Calculated properties

[r²SCAN+rVV10 with HSE06 band edges] CdAlSbTe (space group R3m), interstitial H, in the growth that favours it most: formation energy with Fermi level at valence band top (charge +1) = 0.99 eV, formation energy with Fermi level at valence band top (charge -1) = 2.72 eV
[LDA+SOC] Zr2PdSb3 (space group P-4m2, #115), (001)-plane biaxial strain: +3%: density of states within about 0.2 eV of the Fermi level = 0.557 states/eV per atom
[r²SCAN+rVV10] trigonal Sc2C(0001) grown on hexagonal BaAl2O4(0001) (remark: this method failed a lab check: work of separation): work of separation = 1.90 J/m²
[r2SCAN] Hf2Nb2CN3 (space group P2/m): density of states within about 0.4 eV of the Fermi level = 0.363 states/eV per atom
[LDA] SrAg4Zn (space group P-6m2), +3% biaxial strain in the (0001) plane: computed band gap = 0.00 eV
[PBEsol] Sr2AuCuP2 (space group P-6m2, #187): bulk modulus = 73 GPa
[r2SCAN] HfZrCSe (space group P-6m2, #187): quadrupole coupling size (Zr) = 5.74 MHz, highest NQR line (Zr) = 1.72 MHz, field gradient Vzz (C) = 0.29 ×10²¹ V/m², field gradient's asymmetry (C) = 0.00
[r2SCAN] GaSb2O6 (space group P42/mnm): colour CIELAB (L*) = 28, colour CIELAB (a*) = -1, colour CIELAB (b*) = -16, colour CIELAB (C*) = 16